Computed values

## MoCr$_{3}$Ga$_{2}$C$_{2}$ in P3m1
r²SCAN results
density of electronic states at ε$_{F}$: 0.24 per eV per atom

## Fe2Ni9As in P4/mmm, Bi substituting for As, 1 in 4
PBEsol results
lattice constant a: 3.525 Å
unit cell dimension c: 10.61 Å
average bond length at the dopant site (12 nearest neighbors): 2.616 Å
volume change per atom: 1.891 %

## Nb$_{4}$V$_{3}$Mo$_{4}$ in C2/m
r²SCAN results
imaginary part of the interband dielectric function at 0.5 eV: 109
imaginary part of the interband dielectric function at 0.75 eV: 57
imaginary part of the interband dielectric function at 1 eV: 40
imaginary part of the interband dielectric function at 1.25 eV: 33
imaginary part of the interband dielectric function at 1.5 eV: 31
imaginary part of the interband dielectric function at 2 eV: 29

## Ta2WZn in P4/mmm
r²SCAN results
average atomic basin volume of tantalum from Bader analysis: 15.6 Å^3
average atomic basin volume of tungsten from Bader analysis: 19.0 Å^3
average atomic basin volume of zinc from Bader analysis: 15.3 Å^3

## YNiHgSi2 in I-4m2
r²SCAN results
D$_{calc}$: 7.775 g cm⁻³
mean nearest-neighbour distance: 2.543 Å
lattice constant a: 4.076 Å
unit cell dimension c: 10.40 Å
⟨d⟩ from the Hg site to its 4 NNs: 2.499 Å

## Cd31SnSe24S8 in Cm
HSEsol results
volume per atom: 27.1 Å³ per atom

## Mn$_{2}$AlCr$_{3}$Se$_{8}$ in R-3m
r2SCAN+DMFT at 600 K, paramagnetic results
largest equal-time local moment along one axis in DMFT: 4.77 μB
largest PM-state long-lived site magnetic moment along one axis calculated with DMFT: 4.74 μB
paramagnetic bandgap E$_{g}$ calculated with DMFT: 1.34 eV

## rhombohedral YOF in R-3m, Mg on Y's site
HSE06 results
remark: further charges may be stable
(+1/+2) level relative to the valence band maximum: 0.82 eV
(+1/+2) level's depth below the conduction band minimum: 5.83 eV
(-1/+1) level relative to the valence band maximum: 1.71 eV
(-1/+1) level's depth below the conduction band minimum: 4.93 eV

## Zr$_{6}$RhZn in R-3
r²SCAN results
unscreened Drude plasma energy: 3.25 eV
lowest plasmon energy: 15.71 eV
plasmonic figure of merit −ε′/ε″ at 633 nm: 0.39
solar absorptance of an opaque sample: 35 %
visible transmittance T$_{vis}$ at a film thickness of 10 nm: 19 %
hyperbolic bandwidth: 0.00 eV

## LaCrSe$_{3}$ in Pnma
r²SCAN results
remark: may be too low, without LO-TO splitting
ω$_{max}$: 285 cm^-1

## Ba3Sn4Ge2 in C2/m, 119Sn Mössbauer spectrum
r²SCAN results
mean isomer shift δ with respect to CaSnO$_{3}$ or SnO$_{2}$: 2.14 mm/s

## CuMg$_{2}$AlTe$_{4}$ in I-42m
r2SCAN+rVV10 results
calculated energy gap: 1.95 eV